First-principles data

Crystal; Symmetry; Case; Functional; Energy of formation [eV per atom]
La1 Y3; Pm-3m, #221; non-spin-polarized; r²SCAN; 0.1